First-principles data

## Cu₂ZnSiTe₂S₂ (C2)
DFT (r2SCAN) results
unit cell volume (16 atoms): 350.1 Å³
volume per atom: 21.88 Å³

## Tl₄HgU₃O₁₂ (Im3̄m)
DFT (r2SCAN) results
unit cell volume: 653.2 Å³
number of formula units Z: 2

## Mo₂Sb₃ (C2/m)
PET-MAD-S 1.6 (machine-learned potential) results
unit cell volume: 432.3 Å³
number of formula units Z: 4

## CsLaCdTe3 (Cmcm)
DFT (r2SCAN) results
unit cell volume (24 atoms): 984.0 Å³

## LaRhSi₃ (I4mm)
DFT (r2SCAN) results
unit cell volume (10 atoms): 180.0 Å³

## NaTl₃ (P6/mmm)
DFT (r2SCAN) results
unit cell volume (4 atoms): 118.1 Å³

## Zr5Bi3P (P63/mcm)
DFT (r2SCAN) results
unit cell volume: 400.9 Å³
number of formula units Z: 2

## MgMnO₂(OH)₂ (Pm)
DFT (r2SCAN) results
unit cell volume (8 atoms): 62.72 Å³
volume per atom: 7.840 Å³

## Tl₃DyAc₂Te₆ (C2/m)
r²SCAN+rVV10 results
unit cell volume (24 atoms): 906.2 Å³

## B₂SbAs (Cm)
DFT-PBEsol results
unit cell volume: 377.1 Å³
number of formula units Z: 6

## FeNi (P3̄m1)
DFT (r2SCAN) results
unit cell volume (4 atoms): 44.80 Å³
volume per atom: 11.20 Å³

## NbC (P-6m2)
PBE+rVV10L results
unit cell volume: 23.10 Å³
number of atoms in the cell: 2

## VAs (vanadium arsenide) (I4₁md)
hybrid DFT (HSE06) results
unit cell volume: 115.9 Å³
number of formula units Z: 4

## Zr₃TaCN₃ (Amm2)
DFT-PBEsol results
unit cell volume (16 atoms): 186.2 Å³

## Pd₂Al₃ (P6₃/mmc)
hybrid DFT (HSE06) results
unit cell volume: 169.1 Å³
number of atoms in the cell: 10
volume per atom: 16.91 Å³

## Ca₂Cu₃Si (P6₃/mmc)
DFT (r2SCAN) results
unit cell volume (12 atoms): 203.9 Å³
volume per atom: 16.99 Å³

## SrPd₂As₂ (P4/mmm)
PET-OMat-S (machine-learned potential) results
unit cell volume (5 atoms): 102.7 Å³

## ZrSiO₄ (zirconium silicate) (P4̄m2)
DFT-PBEsol results
unit cell volume (6 atoms): 60.08 Å³
volume per atom: 10.01 Å³

## Ni3Ge (Pmmn)
DFT (r2SCAN) results
unit cell volume: 88.19 Å³
number of atoms in the cell: 8

## TaNbC2 (P4/mmm)
DFT (r2SCAN) results
unit cell volume (4 atoms): 44.72 Å³

## Cr₄Mo₃ (C2/m)
DFT (r2SCAN) results
unit cell volume: 185.9 Å³
number of atoms in the cell: 14

## BeZn₃SSe₃ (P3m1)
SCAN+rVV10 results
unit cell volume (Z = 1): 161.7 Å³
volume per atom: 20.22 Å³

## Ta₃MoN₂ (P3m1)
MS1 results
unit cell volume (6 atoms): 78.05 Å³

## SrTi₃Au₅ (Imma)
DFT (r2SCAN) results
unit cell volume: 1480 Å³
number of atoms in the cell: 72